Simulation summary

Compound	Symmetry	Method	Remark	Formation energy [eV per atom]	measured
InN	-	r²SCAN	-	-0.10	formation enthalpy = -4.1 kcal/mol, or -0.0889 eV/atom (298.15 K)
MgGa2Br4	C2/m	r2SCAN+rVV10	-	-1.00	-
Sn$_{2}$Cd$_{2}$SeTe$_{3}$	R$\bar{3}$m, #166	MS-B86bl	doubtful: it includes the strain energy of another functional's geometry	-0.29	-
Ca4Ni5Te3O18	C2/c	r2SCAN+U	-	-1.84	-
C$_{6}$H$_{10}$Cl$_{2}$N$_{2}$	C2/c, #15	r2SCAN+rVV10	-	-0.29	-
Ba$_{3}$PtAu$_{2}$As$_{3}$	R32, #155	PET-MAD-S 1.6 (machine-learned potential)	-	-1.09	-
MgTiN$_{2}$	I$\bar{4}$2d, #122	HSE	doubtful: it includes the strain energy of another functional's geometry	-1.38	-
Li$_{4}$Fe$_{3}$V$_{3}$Sb$_{2}$O$_{16}$	P1, #1	r2SCAN+U	-	-2.09	-
InAlBP3	Pmn21	r²SCAN	-	-0.31	-
Hf$_{3}$Zr$_{3}$Ga$_{2}$O$_{2}$	Cm, #8	SevenNet-l3i5 (machine-learned potential)	doubtful: it relaxed to a cell whose proportions differ from the given one's by over 8%	-1.28	-
NbRuN$_{2}$	Pmc2$_{1}$, #26	DFT-LDA	doubtful: it includes the strain energy of another functional's geometry	-0.81	-
MnRuO4	I41md	r2SCANh	-	-1.56	-
ScTiSbO$_{6}$	P6$_{3}$22, #182	r2SCAN+rVV10	-	-2.75	-
Mo$_{3}$AlC$_{2}$	P6$_{3}$/mmc, #194	SOGGA	-	-0.10	-
TiSnS4	Imma	DFT-LDA	-	-0.93	-
CoSn$_{2}$	Cmce, #64	r²SCAN	-	0.07	-
SrO$_{2}$	I4/mmm, #139	GGA-PBEsol	-	-1.97	formation enthalpy = -633.4 kJ/mol (298 K)
UK2I2Cl4	#12	r2SCAN+U	-	-1.93	-
CaGa$_{2}$Te$_{4}$	P$\bar{4}$2m, #111	GGA-PBEsol	-	-0.52	-
Al7Au3Dy	#167	r²SCAN	-	-0.56	-
arsenopyrite-type RhP$_{2}$	P2$_{1}$/c, #14	r²SCAN	-	-0.74	-
Y2NbVO8	I-4	r²SCAN	-	-3.36	-
Sc$_{3}$TaN$_{4}$	Cmmm, #65	r²SCAN	-	-2.00	-
TiOs$_{2}$Ge	Fm$\bar{3}$m, #225	r²SCAN	-	-0.44	-